{"compound": "MgCuAs", "space_group": "Pnma", "method": "DFT (r2SCAN)", "magnetic moment [μB per formula unit]": 0.00}
{"compound": "Zn2Ge2AsP3", "space_group": "C2", "method": "hybrid DFT (HSE06)", "total spin moment [μB/formula unit]": 0.00}
{"compound": "Ta3VC4", "space_group": "Pm-3m", "method": "DFT-PBEsol", "total spin moment [μB/formula unit]": 0.00}
{"compound": "Pd2TiIn", "space_group": "Fm-3m", "method": "revTPSS", "net moment [μB/formula unit]": 0.00}
{"compound": "AgHg2Pt3Se6", "space_group": "P-3m1", "method": "DFT (r2SCAN)", "magnetic moment [μB per formula unit]": 0.00}
{"compound": "ZnScNb2N5", "space_group": "P3m1", "method": "DFT (r2SCAN)", "total spin moment [μB per formula unit]": 0.06}
{"compound": "Rb6MnCl8", "space_group": "Fm-3m", "method": "r2SCAN+U+rVV10", "magnetic moment [μB per formula unit]": 5.00}
{"compound": "Sc3NiC4", "space_group": "Immm", "method": "DFT (r2SCAN)", "total spin moment [μB per formula unit]": 0.00}
{"compound": "Sc4RhCo2Hg", "space_group": "R-3m", "method": "r2SCAN+rVV10", "remark": "another spin order may be lower", "total magnetic moment [μB per formula unit]": 2.08}
{"compound": "UCoP2", "space_group": "P4/nmm", "method": "PBEsol+SOC", "total magnetic moment [μB/formula unit]": 1.20}
{"compound": "RbTl2VCl6", "space_group": "R-3", "method": "r2SCAN+U+rVV10", "total magnetic moment [μB/formula unit]": 2.0}
{"compound": "ZnAlON", "space_group": "R32", "method": "DFT (r2SCAN)", "magnetic moment [μB/formula unit]": 0.00}
{"compound": "BaMgIn11", "space_group": "C2/m", "method": "r2SCAN+rVV10", "net magnetic moment [μB/formula unit]": 0.00}
{"compound": "Sn2GeSi", "space_group": "P3", "method": "DFT (r2SCAN)", "total spin moment [μB per formula unit]": 0.00}
{"compound": "Hg3CdSe4", "space_group": "Pmn2_1", "method": "r2SCAN+rVV10", "total magnetic moment [μB per formula unit]": 0.00}
{"compound": "TaWC2", "space_group": "R-3m", "method": "r2SCAN+rVV10", "net magnetic moment [μB/formula unit]": 0.00}